Calculated properties

Calculations on CaMgBiH [P4/nmm] with LDA+SOC yield a volume of the unit cell of 163.2 Å³ and a number of formula units Z of 2.